First-principles data

## Ni6Si5 (space group P21/m)
r2SCAN meta-GGA results
remark: metallic, and in good metals electrons carry most of the heat
bulk over shear modulus: 2.36
longitudinal sound speed: 6.69 km/s
transverse sound speed: 3.48 km/s
mean sound speed: 3.89 km/s
Debye temperature: 507 K
minimum lattice thermal conductivity: 1.5 W/(m K)

## Pt in place of Ti at the interface of Ti5Si3(10-11) on Si(001), 1.69×10¹⁴ per cm²
HSE06 hybrid DFT results
remark: another sort of site lies lower; a nearly equal site gives another shift; the contact is strongly strained; an idealized interface; the same calculation in r2SCAN failed its lab check
energy relative to the main interface site (in place of Si, in the first atomic layer of Si): -0.56 eV
energy relative to the main interface site (in place of Ti, in the first atomic layer of Ti5Si3): 0.00 eV
energy relative to the main interface site (in place of Ti, in the interior of Ti5Si3): 0.19 eV